rhombohedral BePO₃F (#146), compare: mixture by GGA-PBEsol => V_PBEsol 17.83 Å³/atom, energy of formation ΔE_f (GGA-PBEsol) -2.584 eV atom⁻¹